DFT results

With r2SCAN, we obtain for Ba₃Pt₂Zn₃ (space group Cmcm) an E above hull of 20 meV per atom, a cohesive energy (E_coh) of 3.33 eV/atom, a density of states at the Fermi level of 0.57 per eV per atom, a Sommerfeld parameter γ from the bare DOS at EF of 10.80 mJ/(mol K²), a ρ_calc of 7.33 g/cm3 and an energy of formation including the spin-orbit interaction of -0.575 eV/atom.

Calculations on Y₂AsTe (space group P6₃/mmc) with r²SCAN+rVV10 yield an E above hull of 0.0 meV per atom, a cohesive energy (E_coh) of 5.35 eV/atom, a density of states at the Fermi level of 0.44 per eV per atom, a Sommerfeld parameter γ from the bare DOS at EF of 4.20 mJ/(mol K²), a ρ_calc of 5.91 g/cm3 and an energy of formation including the spin-orbit interaction of -1.783 eV/atom.

Calculations on Fe₅Al₆ (space group Immm) with PBEsol+DMFT yield a Sommerfeld coefficient of 92.17 mJ/(mol K²).

With r2SCAN, we obtain for CrMn₂B₄ (space group Immm) an E above hull of 2 meV per atom, a cohesive energy (E_coh) of 5.38 eV/atom, a density of states at the Fermi level of 0.37 per eV per atom, a Sommerfeld parameter γ from the bare DOS at EF of 6.16 mJ/(mol K²) and a ρ_calc of 6.01 g/cm3.